Calculated properties

Mg6 Si3 Sr2 (space group P-62m); r²SCAN; electron count per formula unit in the interstitial region: 1.38
Al7 Mg6 (space group R-3m); r²SCAN; electron count per formula unit in the interstitial region: 0.35
Al1 Mg1 Sc3 (space group Cmcm); r²SCAN; electron count per formula unit in the interstitial region: 0.36
Al1 Sc3 (space group Pm-3m); r²SCAN; electron count per formula unit in the interstitial region: 0.41
La3 Sb3 Y2 (space group P6_3/mcm); r²SCAN+rVV10; electron count per formula unit in the interstitial region: 0.28
Br4 I3 Na8 (space group C2/m); r²SCAN+rVV10; electron count per formula unit in the interstitial region: 0.52
Br3 Cl4 Rb8 (space group C2/m); r²SCAN+rVV10; electron count per formula unit in the interstitial region: 0.47
Sc4PN2 (space group Cmcm); r²SCAN; electron count per formula unit in the interstitial region: 0.14
Ir1 Mg13 (space group C2/m); r²SCAN; electron count per formula unit in the interstitial region: 0.81
Rb8Tl11 (space group R-3c); r²SCAN; electron count per formula unit in the interstitial region: 0.09
Al1 La1 Sc1 (space group P4/nmm); r²SCAN; electron count per formula unit in the interstitial region: 0.05
C2 Sb1 Y4 (space group Cmcm); r²SCAN; electron count per formula unit in the interstitial region: 0.10
Ba5 H4 S2 (space group R-3m); r²SCAN+rVV10; electron count per formula unit in the interstitial region: 0.22
Ba1 Ni1 (space group P6_3/mmc); r²SCAN+rVV10; electron count per formula unit in the interstitial region: 0.02
Cu1 Mg8 (space group I4/mmm); r²SCAN; electron count per formula unit in the interstitial region: 0.10
Sr5Ga2Bi (space group I4/mcm); r²SCAN; electron count per formula unit in the interstitial region: 0.13
As3 Y5 (space group P6_3/mcm); r²SCAN; electron count per formula unit in the interstitial region: 0.41
Al3 Ga1 Zr3 (space group C2/m); r²SCAN; electron count per formula unit in the interstitial region: 0.11
Al1 La2 Mg3 Ni2 (space group Cm); r²SCAN; electron count per formula unit in the interstitial region: 0.23